Calculated properties

As2GaLiS2Sr3 (P2/m, No. 10) was studied in DFT-r2SCAN, where its total moment μ_tot equals 0.00 μB per formula unit.
Within DFT-r2SCAN, SrCa4Si2 (Cm) (remark: the magnetic order is undecided) is found to have a total moment μ_tot of 0.12 μB per formula unit.